Calculated properties

r²SCAN gives hexagonal B6Sc2V (P6/mmm) a calculated Eg of 0.00 eV. r2SCAN+U, with independent particles predicts that rhombohedral FeO2Pd (R-3m) has a 365 nm k value of the film of 1.42 and a thin-film refractive index (n) at λ = 365 nm of 2.25. r²SCAN gives monoclinic AgGa2La2 (C2/m) a Ga 4s electron count per atom (filled states) of 1.2, a DOS-weighted average of E − EF over occupied Ga 4s states of -6.06 eV, a Ga 4p electron count per atom (filled states) of 2.3 and a DOS-weighted average of E − EF over occupied Ga 4p states of -1.63 eV. r2SCAN+rVV10 predicts that monoclinic Ba6BiPSb2 (P21/c) has an elastic modulus c44 of 10.4 GPa, an elastic modulus c55 of 4.9 GPa, an elastic modulus c66 of 12.8 GPa, an elastic modulus c15 of -0.6 GPa, an elastic modulus c25 of -2.3 GPa and an elastic modulus c35 of 1.6 GPa. r2SCAN+rVV10 gives orthorhombic LaS3Y (Pnma) (for T = 600 K) a lattice thermal conductivity along the a axis of 0.82 W m-1 K-1, a κL,b of 0.74 W m-1 K-1 and a κL along c of 0.70 W m-1 K-1. r2SCAN+rVV10 gives RbLiHgSe2 (I-4m2) a Rb 4p electron count per atom (filled states) of 6.0, a barycentre of the filled part of the Rb 4p band referenced to the valence band edge Ev of -10.80 eV, a Hg 5d electron count per atom (filled states) of 10, a barycentre of the filled part of the Hg 5d band referenced to the valence band edge Ev of -6.58 eV, a Se 4p electron count per atom (filled states) of 5.1 and a barycentre of the filled part of the Se 4p band referenced to the valence band edge Ev of -1.72 eV. r²SCAN gives CNNa phase III a Na a-axis RMS displacement at 298 K of 0.143 Å, an rms displacement of Na along the b axis at 298 K of 0.158 Å, a root mean square atomic displacement (Na, ∥ c, 298 K) of 0.143 Å, a C a-axis RMS displacement at 298 K of 0.214 Å, an rms displacement of C along the b axis at 298 K of 0.153 Å and a root mean square atomic displacement (C, ∥ c, 298 K) of 0.129 Å. r2SCAN with HSE06 band edges predicts that a substitutional Sb impurity at the Ge site (Sb_Ge) in rhombohedral CuGePS (R3m) has a number of unpaired electrons in the +1 charge state of 0.00 and a number of unpaired electrons in the 0 charge state of 1. r²SCAN predicts that orthorhombic K2Ni3S4 (Fddd) has an electric field gradient Vzz at K of -1.09 ×10²¹ V/m², a ηQ(K) of 0.25, a size of the K NMR quadrupolar coupling CQ of 1.59 MHz, a highest pure quadrupole resonance frequency of potassium of 0.802 MHz, an electric field gradient Vzz at S of -2.23 ×10²¹ V/m² and a ηQ(S) of 0.44. r²SCAN predicts that tetragonal Au2HfTi (P4mm) (P = 10 GPa) has a min. optical phonon freq. at Γ (imag. as negative) of 110.0 cm-1. a dielectric-dependent hybrid with spin–orbit coupling gives the Pb0.5Sr0.5SnO3/BaTi0.5Zr0.5O3 heterojunction grown on BaTi0.5Zr0.5O3(001) (remark: this method failed a lab check: barrier for electrons) a band offset CBM(BaZr0.5Ti0.5O3) − CBM(Sr0.5Pb0.5SnO3) of 0.551 eV. r²SCAN predicts that V2W3Mo2 (C2/m) has a worst-axis resistivity scaling figure of merit ρ0 × λ of 10.4 ×10⁻¹⁶ Ω m². r2SCAN+U predicts that triclinic Cr2CsNiO8 (P-1) has an average spin moment per Ni atom including induced moments of 1 μ_B. r2SCAN+rVV10 gives hexagonal BrI3Pb2 (P63mc) a formation energy per atom of -0.80 eV atom⁻¹. GGA-PBEsol predicts that orthorhombic Al4CdRhY2 (Amm2) has a calculated Eg of 0.00 eV. r2SCAN+rVV10 gives melt-quenched amorphous InSiTeSe (atomic ratio In:Si:Te:Se = 14:29:38:19) (remark: a learned potential made the glass) a harmonic heat capacity at 100 K of 0.187 kJ/(kg K), a harmonic heat capacity at 150 K of 0.221 kJ/(kg K), a harmonic heat capacity at 200 K of 0.242 kJ/(kg K), a harmonic heat capacity at 250 K of 0.254 kJ/(kg K), a harmonic heat capacity at room temperature of 0.262 kJ/(kg K) and a harmonic heat capacity at 400 K of 0.271 kJ/(kg K).